Simulation summary

GeBiSbSe₄ (R3m, #160) by LDA -> unit cell volume (hexagonal axes) 524.4 Å³, number of formula units Z 3
MgGaAsO (Pca2₁, #29) by HSE -> cell volume V (16 atoms) 269.9 Å³
Zr₂SnO₆ (P2₁/c, #14) by r²SCAN+rVV10 -> unit cell volume (36 atoms) 422.6 Å³
SmCrO3 (Pnma) by BEEF-vdW -> unit cell volume (20 atoms) 233.4 Å³
TiSi2O6 (Pbcn) by HSE -> unit cell volume (36 atoms) 412.9 Å³, volume per atom 11.47 Å³
Pd₂IrO₆ (Pnnm, #58) by r²SCAN -> volume of the unit cell (Z = 2) 191.0 Å³
Ca₂La₂BeN₄ (I4/mmm, #139) by r²SCAN -> cell volume V 298.1 Å³, number of atoms in the cell 18, volume per atom 16.56 Å³
CsScO₂ (R3̄m, #166) by r²SCAN -> unit cell volume (hexagonal axes, 12 atoms) 193.8 Å³, volume per atom 16.15 Å³